Calculations on Ca₃AlSi₃ in C2/m with r²SCAN yield a unit cell volume of 633.6 Å³ and a number of atoms in the cell of 28. With r²SCAN, we obtain for CaCdNb₄O₁₂ in C2/m a volume of the unit cell of 468.6 Å³ and a number of formula units Z of 2. Calculations on Al₃In₃P₂N₃Sb in Pmm2 with PET-OMAD-S (machine-learned potential) yield a unit cell volume (Z = 1) of 218.7 Å³. Calculations on Li₄TeSeO₈ in Amm2 with GGA-PBEsol yield a conventional cell volume of 320.2 Å³, a number of formula units Z of 2 and a volume per atom of 11.44 Å³.